Simulation summary

* LaInO3 (space group P63/mmc): HSE06 conventional cell volume 156.0 Å³, number of formula units Z 2
* AlRh (space group #156): PBEsol unit cell volume (4 atoms) 56.92 Å³, volume per atom 14.23 Å³